Simulation summary

When hexagonal Hf3Ti [P6_3/mmc] is calculated with r2SCAN, the spin polarization of the current (negative for minority spin) is 0.00 %, the smallest principal value of the plasma frequency tensor is 3.68 eV, the free-carrier plasma frequency along the direction where it is highest is 3.77 eV, the ρλ product is 14.7 10⁻¹⁶ Ω m², the resistivity times electron mean free path along the axis where the product is smallest is 13.8 10⁻¹⁶ Ω m² and the ρλ along the worst axis is 15.2 10⁻¹⁶ Ω m². We ran r2SCAN on tetragonal Ta3W2Ni4 [I4/mmm] and found that its spin polarization of the current (negative for minority spin) is 0.00 %, its smallest principal value of the plasma frequency tensor is 2.43 eV, its free-carrier plasma frequency along the direction where it is highest is 4.20 eV, its ρλ product is 15.4 10⁻¹⁶ Ω m², its resistivity times electron mean free path along the axis where the product is smallest is 12.0 10⁻¹⁶ Ω m² and its ρλ along the worst axis is 34.1 10⁻¹⁶ Ω m². We ran r2SCAN on tetragonal ScTi3N4 [I4/mmm] and found that its spin polarization of the current (negative for minority spin) is 0.00 %, its smallest principal value of the plasma frequency tensor is 4.00 eV, its free-carrier plasma frequency along the direction where it is highest is 6.91 eV, its ρλ product is 9.0 10⁻¹⁶ Ω m², its resistivity times electron mean free path along the axis where the product is smallest is 7.1 10⁻¹⁶ Ω m² and its ρλ along the worst axis is 18.7 10⁻¹⁶ Ω m².